DFT results

At the DFT (r2SCAN) level, Mg3Cu2Al7 [R-3m] shows a Re ε$_{r}$ at 633 nm wavelength of -30 and an imaginary permittivity ε″ at 633 nm of 34. At the DFT (r2SCAN) level, Sc$_{3}$NiIr$_{2}$Sn$_{3}$ [No. 189] shows a Re ε$_{r}$ at 633 nm wavelength of 6.6 and an imaginary permittivity ε″ at 633 nm of 19.